- orthorhombic ZnCd2Se2S (space group Cmc21, no. 36), substitutional Fe on the Zn site, in the growth that favours it most: r2SCAN+rVV10 with HSE06 band edges formation energy with Fermi level in mid gap 0.24 eV
- tetragonal Ga2ZnGeN4 (space group I-42m, no. 121), vacant N site, in equilibrium with the phases into which the crystal would decompose: r2SCAN with HSE06 band edges formation energy with Fermi level in mid gap 1.85 eV
- orthorhombic VGaO4 (space group Cmcm, no. 63), vacant O site, site 8f at 0 0.24 0.03, in the growth that favours it most: r2SCAN with HSE06 band edges (remark: further charges may be stable) formation energy with Fermi level in mid gap 2.20 eV
- tetragonal SnHgCu2S4 (space group I-42m, no. 121), Cu-on-Sn antisite, in the growth that favours it most: r2SCAN with HSE06 band edges (remark: further charges may be stable) formation energy with Fermi level in mid gap 1.20 eV
- orthorhombic Pt3ZnO6 (space group Cmmm, no. 65), substitutional F on the O site, site 4j at 0 0.15 0.5, in equilibrium with the phases into which the crystal would decompose: r2SCAN with HSE06 band edges (remark: further charges may be stable) formation energy with Fermi level in mid gap 1.82 eV
- tetragonal In2CuAgS4 (space group I-42m, no. 121), substitutional Sr on the Ag site, in the growth that favours it most: r2SCAN with HSE06 band edges formation energy with Fermi level in mid gap 1.19 eV
- monoclinic ZrK2Ge2O7 (space group C2/c, no. 15), Zr-on-K antisite, in the growth that favours it most: r2SCAN with HSE06 band edges formation energy with Fermi level in mid gap 2.90 eV
- monoclinic YBaKSi2O7 (space group P21/c, no. 14), substitutional Mg on the Y site, in the growth that favours it most: r2SCAN with HSE06 band edges (remark: further charges may be stable) formation energy with Fermi level in mid gap 0.03 eV
- monoclinic ZnAsF5 (space group C2/c, no. 15), native F interstitial, in the growth that favours it most: r2SCAN with HSE06 band edges formation energy with Fermi level in mid gap 0.23 eV
- monoclinic Al2Ge2O7 (space group C2/c, no. 15), substitutional Cl on the O site, site 4e at 0 0.67 0.25, in the growth that favours it most: r2SCAN with HSE06 band edges formation energy with Fermi level in mid gap 1.20 eV
- CuAlSnSe4 (space group I-4), interstitial H, in the growth that favours it most: r2SCAN+rVV10 with HSE06 band edges (remark: further charges may be stable) formation energy with Fermi level in mid gap 1.46 eV
- orthorhombic Cu3PSe2S2 (space group Pmn21, no. 31), substitutional Mg on the Cu site, site 2a at 0 0.17 0, in the growth that favours it most: r2SCAN with HSE06 band edges formation energy with Fermi level in mid gap 1.18 eV
- GaAlP2 (space group R3m), interstitial P, in the growth that favours it most: r2SCAN with HSE06 band edges formation energy with Fermi level in mid gap 3.65 eV
- orthorhombic Ba2Ge2Te5 (space group Pna21, no. 33), vacant Ge site, site 4a at 0.06 0.52 0.36, in the growth that favours it most: r2SCAN+rVV10 with HSE06 band edges (remark: further charges may be stable) formation energy with Fermi level in mid gap 1.36 eV
- inverse spinel SnZn2O4 (space group Imma, no. 74), substitutional Dy on the Zn site, site 4e at 0 0.25 0.64, in the growth that favours it most: r2SCAN with HSE06 band edges (remark: further charges may be stable) formation energy with Fermi level in mid gap 0.06 eV
- alpha-ZnP2 (space group P43212, no. 96), substitutional N on the P site, site 8b at 0.01 0.02 0.37, in the growth that favours it most: r2SCAN with HSE06 band edges formation energy with Fermi level in mid gap 1.70 eV